Cd2CaP2 (P-3m1), electron carriers / HSE06 + SOC / (S²σ/τ)_max at T = 300 K subject to abs(S) ≥ 100 μV/K 1.7 ×10¹⁰ W/(m K² s) / (S²σ/τ)_max at T = 600 K subject to abs(S) ≥ 100 μV/K 52 ×10¹⁰ W/(m K² s)
vacancy-ordered double perovskite cesium hexabromoplatinate(IV) (Fm-3m), electron carriers / r2SCAN + SOC / peak τ-scaled power factor σS²/τ at 300 K 8.9 ×10¹⁰ W/(m K² s) / peak τ-scaled power factor σS²/τ at 600 K 22 ×10¹⁰ W/(m K² s) / peak τ-scaled power factor σS²/τ at 900 K 31 ×10¹⁰ W/(m K² s)
Au3La3Sb4 (I-43d), electron carriers / r2SCAN + SOC (remark: The undoped crystal's own electrons and holes change the coefficient by 10 μV/K or more up to 10¹⁸ per cm³ at 600 K and up to 10¹⁹ at 900 K, and the second set's often at heavier doping and lower temperature too. Those values hang on the gap, and on giving electrons and holes the same relaxation time. r2SCAN usually makes a gap too narrow. HSE06 gives these bands a gap of 0.77 eV) / (S²σ/τ)_max at T = 300 K subject to abs(S) ≥ 100 μV/K 12 ×10¹⁰ W/(m K² s)
VTaO5 (P4/n), holes / HSE06 + SOC / peak τ-scaled power factor σS²/τ at 300 K 32 ×10¹⁰ W/(m K² s) / peak τ-scaled power factor σS²/τ at 600 K 61 ×10¹⁰ W/(m K² s) / peak τ-scaled power factor σS²/τ at 900 K 79 ×10¹⁰ W/(m K² s)
BaPtAs (P213), holes / r2SCAN + SOC (remark: The undoped crystal's own electrons and holes change the coefficient by 10 μV/K or more up to 10²¹ per cm³ at 300 K, up to 10²¹ at 600 K and up to 10²¹ at 900 K, and the second set's often at heavier doping and lower temperature too. Those values, of which some even have their sign reversed, hang on the overlap, and on giving electrons and holes the same relaxation time. r2SCAN can close a real gap. HSE06 gives these bands no gap) / peak τ-scaled power factor σS²/τ at 300 K 3.3 ×10¹⁰ W/(m K² s) / peak τ-scaled power factor σS²/τ at 600 K 2.6 ×10¹⁰ W/(m K² s) / peak τ-scaled power factor σS²/τ at 900 K 0.38 ×10¹⁰ W/(m K² s)
YSc3O6 (Ia-3), electrons / r2SCAN + SOC / peak τ-scaled power factor σS²/τ at 300 K 4.3 ×10¹⁰ W/(m K² s) / peak τ-scaled power factor σS²/τ at 600 K 12 ×10¹⁰ W/(m K² s) / peak τ-scaled power factor σS²/τ at 900 K 19 ×10¹⁰ W/(m K² s)
calcium molybdenum oxide (C2/m), electron carriers / r2SCAN + SOC / peak τ-scaled power factor σS²/τ at 300 K 5.5 ×10¹⁰ W/(m K² s) / peak τ-scaled power factor σS²/τ at 600 K 9.0 ×10¹⁰ W/(m K² s) / peak τ-scaled power factor σS²/τ at 900 K 9.8 ×10¹⁰ W/(m K² s)
C5H8LiNO4 (P1), electron carriers / HSE06 + SOC (remark: The electrons are so heavy that they may hop rather than move in bands, which the calculation assumes) / peak τ-scaled power factor σS²/τ at 300 K 5.7 ×10¹⁰ W/(m K² s) / peak τ-scaled power factor σS²/τ at 600 K 6.8 ×10¹⁰ W/(m K² s) / peak τ-scaled power factor σS²/τ at 900 K 6.8 ×10¹⁰ W/(m K² s)
BaSnF6 (R-3), holes / r2SCAN + SOC (remark: The holes are so heavy that they may hop rather than move in bands, which the calculation assumes) / peak τ-scaled power factor σS²/τ at 300 K 13 ×10¹⁰ W/(m K² s) / peak τ-scaled power factor σS²/τ at 600 K 16 ×10¹⁰ W/(m K² s) / peak τ-scaled power factor σS²/τ at 900 K 17 ×10¹⁰ W/(m K² s)
Ni5La2C3 (P4/mbm), holes / r2SCAN + SOC (remark: The undoped crystal's own electrons and holes change the coefficient by 10 μV/K or more up to 10²¹ per cm³ at 300 K, up to 10²¹ at 600 K and up to 10²¹ at 900 K, and the second set's often at heavier doping and lower temperature too. Those values hang on the overlap, and on giving electrons and holes the same relaxation time. r2SCAN can close a real gap) / peak τ-scaled power factor σS²/τ at 300 K 17 ×10¹⁰ W/(m K² s) / peak τ-scaled power factor σS²/τ at 600 K 27 ×10¹⁰ W/(m K² s) / peak τ-scaled power factor σS²/τ at 900 K 16 ×10¹⁰ W/(m K² s)
chromatite (calcium chromate(VI)), holes / HSE06 + SOC / peak τ-scaled power factor σS²/τ at 300 K 12 ×10¹⁰ W/(m K² s) / peak τ-scaled power factor σS²/τ at 600 K 32 ×10¹⁰ W/(m K² s) / peak τ-scaled power factor σS²/τ at 900 K 41 ×10¹⁰ W/(m K² s)
Bi2Pd4Zr3Sb2 (I-42m), holes / HSE06 + SOC / (S²σ/τ)_max at T = 300 K subject to abs(S) ≥ 100 μV/K 13 ×10¹⁰ W/(m K² s)
ZrHfGe2O8 (I-4m2), holes / r2SCAN + SOC / peak τ-scaled power factor σS²/τ at 300 K 23 ×10¹⁰ W/(m K² s) / peak τ-scaled power factor σS²/τ at 600 K 47 ×10¹⁰ W/(m K² s) / peak τ-scaled power factor σS²/τ at 900 K 58 ×10¹⁰ W/(m K² s)
RhSb2 (P21/c), electrons / r2SCAN + SOC (remark: The undoped crystal's own electrons and holes change the coefficient by 10 μV/K or more up to 10¹⁹ per cm³ at 300 K, up to 10²⁰ at 600 K and up to 10²⁰ at 900 K, and the second set's often at heavier doping and lower temperature too. Those values hang on the gap, and on giving electrons and holes the same relaxation time. HSE06 gives these bands a gap of 0.14 eV) / (S²σ/τ)_max at T = 300 K subject to abs(S) ≥ 100 μV/K 29 ×10¹⁰ W/(m K² s)
ordered W0.5Mo0.5Se2 (P-6m2), holes / r2SCAN + SOC (remark: The undoped crystal's own electrons and holes change the coefficient by 10 μV/K or more up to 10¹⁸ per cm³ at 900 K, and the second set's often at heavier doping and lower temperature too. Those values hang on the gap, and on giving electrons and holes the same relaxation time. r2SCAN usually makes a gap too narrow. HSE06 gives these bands a gap of 1.27 eV) / peak τ-scaled power factor σS²/τ at 300 K 7.5 ×10¹⁰ W/(m K² s) / peak τ-scaled power factor σS²/τ at 600 K 16 ×10¹⁰ W/(m K² s) / peak τ-scaled power factor σS²/τ at 900 K 25 ×10¹⁰ W/(m K² s)
In2SeS (P3m1), electrons / HSE06 + SOC / peak τ-scaled power factor σS²/τ at 300 K 6.3 ×10¹⁰ W/(m K² s) / peak τ-scaled power factor σS²/τ at 600 K 21 ×10¹⁰ W/(m K² s) / peak τ-scaled power factor σS²/τ at 900 K 40 ×10¹⁰ W/(m K² s)
TaInMg2O6 (R3), electron carriers / HSE06 + SOC / peak τ-scaled power factor σS²/τ at 300 K 13 ×10¹⁰ W/(m K² s) / peak τ-scaled power factor σS²/τ at 600 K 31 ×10¹⁰ W/(m K² s) / peak τ-scaled power factor σS²/τ at 900 K 41 ×10¹⁰ W/(m K² s)
Al5W (P6322), electron carriers / r2SCAN + SOC (remark: The undoped crystal's own electrons and holes change the coefficient by 10 μV/K or more up to 10²¹ per cm³ at 300 K, up to 10²¹ at 600 K and up to 10²¹ at 900 K, and the second set's often at heavier doping and lower temperature too. Those values hang on the overlap, and on giving electrons and holes the same relaxation time. HSE06 gives these bands no gap) / peak τ-scaled power factor σS²/τ at 600 K 0.28 ×10¹⁰ W/(m K² s) / peak τ-scaled power factor σS²/τ at 900 K 0.74 ×10¹⁰ W/(m K² s)
Sr3Ga2N4 (C2/c), electrons / HSE06 + SOC / (S²σ/τ)_max at T = 900 K subject to abs(S) ≥ 100 μV/K 10 ×10¹⁰ W/(m K² s)
Sb2SeS2 (R-3m), electron carriers / HSE06 + SOC / peak τ-scaled power factor σS²/τ at 300 K 6.7 ×10¹⁰ W/(m K² s) / peak τ-scaled power factor σS²/τ at 600 K 27 ×10¹⁰ W/(m K² s) / peak τ-scaled power factor σS²/τ at 900 K 53 ×10¹⁰ W/(m K² s)
cesium closo-dodecaborate (Fm-3), holes / r2SCAN + SOC (remark: The holes are so heavy that they may hop rather than move in bands, which the calculation assumes) / peak τ-scaled power factor σS²/τ at 300 K 5.0 ×10¹⁰ W/(m K² s) / peak τ-scaled power factor σS²/τ at 600 K 8.4 ×10¹⁰ W/(m K² s) / peak τ-scaled power factor σS²/τ at 900 K 9.8 ×10¹⁰ W/(m K² s)
ZnBaPF (P4/nmm), electron carriers / HSE06 + SOC / peak τ-scaled power factor σS²/τ at 300 K 4.2 ×10¹⁰ W/(m K² s) / peak τ-scaled power factor σS²/τ at 600 K 10 ×10¹⁰ W/(m K² s) / peak τ-scaled power factor σS²/τ at 900 K 16 ×10¹⁰ W/(m K² s)
layered lithium cobaltate, electron carriers / r2SCAN+U + SOC / peak τ-scaled power factor σS²/τ at 300 K 34 ×10¹⁰ W/(m K² s) / peak τ-scaled power factor σS²/τ at 600 K 68 ×10¹⁰ W/(m K² s) / peak τ-scaled power factor σS²/τ at 900 K 82 ×10¹⁰ W/(m K² s)
Mg2ZnN2 (C2/m), holes / r2SCAN + SOC (remark: The undoped crystal's own electrons and holes change the coefficient by 10 μV/K or more up to 10¹⁹ per cm³ at 900 K, and the second set's often at heavier doping and lower temperature too. Those values hang on the gap, and on giving electrons and holes the same relaxation time. r2SCAN usually makes a gap too narrow. HSE06 gives these bands a gap of 1.71 eV) / peak τ-scaled power factor σS²/τ at 300 K 38 ×10¹⁰ W/(m K² s) / peak τ-scaled power factor σS²/τ at 600 K 45 ×10¹⁰ W/(m K² s) / peak τ-scaled power factor σS²/τ at 900 K 42 ×10¹⁰ W/(m K² s)
ScBa2O3F (I4mm), holes / HSE06 + SOC / peak τ-scaled power factor σS²/τ at 300 K 9.0 ×10¹⁰ W/(m K² s) / peak τ-scaled power factor σS²/τ at 600 K 23 ×10¹⁰ W/(m K² s) / peak τ-scaled power factor σS²/τ at 900 K 34 ×10¹⁰ W/(m K² s)
nadorite (PbSbO2Cl), holes / r2SCAN + SOC / peak τ-scaled power factor σS²/τ at 300 K 8.7 ×10¹⁰ W/(m K² s) / peak τ-scaled power factor σS²/τ at 600 K 19 ×10¹⁰ W/(m K² s) / peak τ-scaled power factor σS²/τ at 900 K 30 ×10¹⁰ W/(m K² s)
yttrium orthotantalate (P21/c), holes / HSE06 + SOC / peak τ-scaled power factor σS²/τ at 300 K 9.0 ×10¹⁰ W/(m K² s) / peak τ-scaled power factor σS²/τ at 600 K 21 ×10¹⁰ W/(m K² s) / peak τ-scaled power factor σS²/τ at 900 K 31 ×10¹⁰ W/(m K² s)
Ba4CaF10 (I4/m), holes / r2SCAN + SOC (remark: The holes are so heavy that they may hop rather than move in bands, which the calculation assumes) / peak τ-scaled power factor σS²/τ at 300 K 7.4 ×10¹⁰ W/(m K² s) / peak τ-scaled power factor σS²/τ at 600 K 6.2 ×10¹⁰ W/(m K² s) / peak τ-scaled power factor σS²/τ at 900 K 5.6 ×10¹⁰ W/(m K² s)
BaGa2O4 (Cc), electrons / r2SCAN + SOC / peak τ-scaled power factor σS²/τ at 300 K 2.6 ×10¹⁰ W/(m K² s) / peak τ-scaled power factor σS²/τ at 600 K 7.2 ×10¹⁰ W/(m K² s) / peak τ-scaled power factor σS²/τ at 900 K 13 ×10¹⁰ W/(m K² s)
BiPdHo (F-43m), holes / HSE06 hybrid DFT / peak τ-scaled power factor σS²/τ at 300 K 7.1 ×10¹⁰ W/(m K² s) / peak τ-scaled power factor σS²/τ at 600 K 19 ×10¹⁰ W/(m K² s) / peak τ-scaled power factor σS²/τ at 900 K 32 ×10¹⁰ W/(m K² s)
tantalum tetratelluride (P4/mcc), electron carriers / r2SCAN + SOC (remark: The undoped crystal's own electrons and holes change the coefficient by 10 μV/K or more up to 10²¹ per cm³ at 300 K, up to 10²¹ at 600 K and up to 10²¹ at 900 K, and the second set's often at heavier doping and lower temperature too. Those values hang on the overlap, and on giving electrons and holes the same relaxation time. r2SCAN can close a real gap. HSE06 gives these bands no gap) / peak τ-scaled power factor σS²/τ at 300 K 0.48 ×10¹⁰ W/(m K² s) / peak τ-scaled power factor σS²/τ at 600 K 1.3 ×10¹⁰ W/(m K² s) / peak τ-scaled power factor σS²/τ at 900 K 1.8 ×10¹⁰ W/(m K² s)
strontium molybdate(VI) (Cmcm), holes / HSE06 + SOC / peak τ-scaled power factor σS²/τ at 300 K 13 ×10¹⁰ W/(m K² s) / peak τ-scaled power factor σS²/τ at 600 K 28 ×10¹⁰ W/(m K² s) / peak τ-scaled power factor σS²/τ at 900 K 35 ×10¹⁰ W/(m K² s)